Calculated properties

Task: estimate the r²SCAN result for RhPt8 (#139).
Answer: magnetic moment 0.55 μ_B/atom

Task: estimate the r²SCAN result for LaMg9Zn2 (I41/amd).
Answer: electronic density of states at the Fermi level N(EF) 0.39 per eV per atom

Q: What does r²SCAN give for LiPr2(CN2)2F3 (#15) (at a temperature of 300 K)?
A: The cubic-to-harmonic force ratio in percent at classical thermal displacements is 15 and the percentage contribution of tunneling to thermal conductivity is 21.

Task: estimate the r²SCAN result for TiV3C4 (#166).
Answer: ΔEf -0.65 eV/atom

Q: What does r²SCAN give for BaPdGa2Ge (#107)?
A: The ωp is 5.16 eV, the rms Fermi velocity ⟨v_F²⟩^(1/2) is 7.37 ×10⁵ m/s, the ρλ is 14.1 ×10⁻¹⁶ Ω m², the lowest Drude plasma frequency is 4.19 eV, the maximum Drude plasma frequency is 5.59 eV and the figure of merit ρλ along the optimal transport axis is 12.0 ×10⁻¹⁶ Ω m².

Q: What does r²SCAN with HSE06 band edges give for interstitial Bi in Bi2O2(SeO4) (Ccce)?
A: The transition level ε(3+/+) measured from the VBM is 2.52 eV and the transition level ε(3+/+) measured down from the CBM is 1.01 eV.

Task: estimate the r²SCAN result for Li15Ge4 (#220).
Answer: superconducting transition temperature for μ* = 0.10 1.8 K and superconducting transition temperature for μ* = 0.16 0.37 K

Task: estimate the r²SCAN+rVV10 result for La2InSb (#63).
Answer: calculated fundamental gap including spin–orbit effects 0.00 eV